Simulation summary

Within HSE, K3Cd2RhO6 (space group C2/m) is found to have a theoretical band gap of 0.91 eV.